Computed values

LiH in Fm-3m was studied in SCAN, where its volume of the unit cell equals 64.86 Å³, its number of atoms in the cell equals 8 and its volume per atom equals 8.107 Å³.
Within DFT (PBE), cubic perovskite CsHgF3 in Pm-3m, no. 221 is found to have a unit-cell volume of 102.0 Å³, a number of atoms in the cell of 5 and a volume per atom of 20.41 Å³.
the Zr-Ni-Ga compound Zr4NiGa in P4/mcc, no. 124 was studied in MACE-MPA-0 (machine-learned potential), where its unit cell volume equals 234.7 Å³ and its number of atoms in the cell equals 12.
Within r2SCAN+U, CaBiVO5 in Pbca is found to have a unit-cell volume (Z = 8) of 950.4 Å³.
Within r2SCAN+rVV10, Cd2SnSiP4 in I-4 is found to have a unit cell volume of 369.1 Å³ and a number of formula units Z of 2.
Within DFT (r2SCAN), PtCoO2 delafossite is found to have a unit cell volume (hexagonal axes) of 122.7 Å³ and a number of formula units Z of 3.
PbSnTe2 (lead tin telluride) in P4/mmm, no. 123 was studied in PET-OMat-S (machine-learned potential), where its cell volume equals 137.1 Å³ and its number of formula units Z equals 1.
Within MS2, Na2Be4(B2O5)(BO3)2 in P1, no. 1 is found to have a cell volume V of 1601 Å³, a number of formula units Z of 8 and a volume per atom of 9.530 Å³.
ordered Ta0.5Nb0.5C in P-6, no. 174 was studied in DFT (PBEsol), where its unit cell volume (12 atoms) equals 143.1 Å³.
Zr2NbSb (zirconium niobium antimonide) in P4/mmm, no. 123 was studied in SOGGA, where its unit cell volume (4 atoms) equals 81.01 Å³ and its volume per atom equals 20.25 Å³.
Within DFT (r2SCAN), EuNi2P2 (europium nickel phosphide) in I4/mmm, no. 139 is found to have a unit cell volume of 146.3 Å³ and a number of formula units Z of 2.
TlInP2Se6 in P-1 was studied in AM05 (remark: it relaxed far from the starting structure), where its conventional cell volume (20 atoms) equals 610.2 Å³.
Within HISS, BeCu2SnTe4 (beryllium copper tin telluride) in I-4, no. 82 is found to have a volume of the unit cell (16 atoms) of 431.0 Å³ and a volume per atom of 26.93 Å³.
Within DFT (PBEsol), BeHg3S4 (beryllium mercury sulfide) in P-43m, no. 215 is found to have a cell volume V (Z = 1) of 177.1 Å³.
Within DFT (r2SCAN), Hg5BeSe2Te4 in P3m1, no. 156 is found to have a unit-cell volume of 375.9 Å³ and a number of formula units Z of 1.
Within r2SCAN+rVV10, CsKGeTeS2 in C2/m is found to have a volume of the conventional unit cell of 810.2 Å³ and a number of atoms in the cell of 24.
Cs2RbKCd4Sb4 in C2/m, no. 12 was studied in DFT (PBEsol), where its unit-cell volume equals 890.6 Å³ and its number of formula units Z equals 2.
Within PET-MAD-S 1.6 (machine-learned potential), YGaAlN3 in Cc is found to have a unit cell volume (Z = 4) of 307.4 Å³.
Si3As2P in P2/m, no. 10 was studied in DFT (r2SCAN), where its unit-cell volume equals 331.8 Å³, its number of formula units Z equals 2 and its volume per atom equals 27.65 Å³.
Within DFT (r2SCAN), LaPdP (lanthanum palladium phosphide) in P6_3/mmc, no. 194 is found to have a volume of the unit cell (6 atoms) of 126.8 Å³.
WPt2Ge3 (tungsten platinum germanide) in Pmc2_1, no. 26 was studied in DFT (r2SCAN), where its unit cell volume equals 191.3 Å³ and its number of formula units Z equals 2.
Within CHGNet 0.3.0 (machine-learned potential), Ba2FeWO6 in Fm-3m is found to have a volume of the conventional unit cell of 569.2 Å³, a number of formula units Z of 4 and a volume per atom of 14.23 Å³.
Within PET-OMAD-S+D3(BJ) (machine-learned potential), Ga7AlP3As5 in Cm, no. 8 is found to have a unit-cell volume of 674.8 Å³, a number of formula units Z of 2 and a volume per atom of 21.09 Å³.
Pb24Ti7SnO40 in P1 was studied in r2SCANh, where its volume of the conventional unit cell (Z = 1) equals 1305 Å³ and its volume per atom equals 18.13 Å³.